Calculations on Ca2MgAsSb (Cmc2_1) with DFT-PBEsol yield a unit cell volume of 542.6 Å³, a number of formula units Z of 4 and a volume per atom of 27.13 Å³.
With r²SCAN+D3(BJ), we obtain for Ta3Nb4 (I4/mmm) a unit cell volume (14 atoms) of 248.6 Å³.
With r²SCAN+rVV10, we obtain for Cd2BeTe3 (Cmc21) a volume of the unit cell (Z = 4) of 716.9 Å³.
Calculations on MnRu2Sn (Fm-3m) with DFT-PBEsol (remark: not the ground state) yield a unit cell volume of 232.6 Å³ and a number of atoms in the cell of 16.
Calculations on LiS (P6_3/mmc) with DFT-PBEsol yield a unit cell volume of 126.5 Å³, a number of atoms in the cell of 8 and a volume per atom of 15.81 Å³.
With DFT-r2SCAN, we obtain for Nb3V3RhGa (R3) a unit cell volume (hexagonal axes, 24 atoms) of 367.1 Å³.
With DFT-r2SCAN, we obtain for Pd6Tl2H (Fm-3m) a volume of the unit cell (Z = 4) of 538.2 Å³ and a volume per atom of 14.95 Å³.
With PET-OMAD-S (machine-learned potential), we obtain for MgPd2Au (C2/m) a unit cell volume of 123.7 Å³ and a number of formula units Z of 2.
With DFT-r2SCAN, we obtain for NbTaGe (I4/mmm) a unit cell volume of 207.7 Å³ and a number of atoms in the cell of 12.
Calculations on InGa3PBi3 (R3m) with PET-OMAD-S (machine-learned potential) yield a unit-cell volume (hexagonal axes, 24 atoms) of 715.3 Å³.
With DFT-r2SCAN, we obtain for NbP (I4_1md) a unit-cell volume (8 atoms) of 127.8 Å³.
Calculations on Cr2FeAl (Immm) with DFT-r2SCAN yield a cell volume (Z = 2) of 90.65 Å³ and a volume per atom of 11.33 Å³.
Calculations on CaCd2ZnTe4 (R3m) with r²SCAN+SOC yield a cell volume (hexagonal axes, 24 atoms) of 851.8 Å³.
With BLYP, we obtain for Zr6AgGa (Pm-3) a unit cell volume of 176.5 Å³ and a number of atoms in the cell of 8.
Calculations on Nb2MoRu (Fm-3m) with DFT-r2SCAN yield a unit cell volume (16 atoms) of 259.2 Å³.
Calculations on TeF4 (P2_12_12_1) with HSE06+D3 yield a unit cell volume of 312.2 Å³ and a number of formula units Z of 4.
Calculations on YPdGa2Al4 (P4/mmm) with DFT (LDA) yield a volume of the unit cell of 140.3 Å³, a number of formula units Z of 1 and a volume per atom of 17.54 Å³.
Calculations on N3Cl (Cmc2_1) with rVV10 yield a unit-cell volume of 265.7 Å³ and a number of atoms in the cell of 16.
With DFT-r2SCAN, we obtain for Sr3MgO (Pm-3m) a cell volume V (Z = 1) of 149.3 Å³ and a volume per atom of 29.87 Å³.
With rVV10, we obtain for Sb2AsBi9 (P1) a volume of the unit cell of 428.2 Å³ and a number of formula units Z of 1.
With r²SCAN+D3(BJ), we obtain for AlVSe4 (P2/m) a conventional cell volume (Z = 1) of 127.9 Å³ and a volume per atom of 21.32 Å³.
Calculations on CaPAs (P2_1/m) with MACE-MPA-0 (machine-learned potential) yield a unit cell volume of 132.1 Å³ and a number of atoms in the cell of 6.
Calculations on tau-MnAl (P4/mmm) with TPSS yield a unit cell volume (2 atoms) of 25.94 Å³ and a volume per atom of 12.97 Å³.
With PBE0, we obtain for LiSrF3 (R-3c) a cell volume (hexagonal axes) of 348.6 Å³, a number of atoms in the cell of 30 and a volume per atom of 11.62 Å³.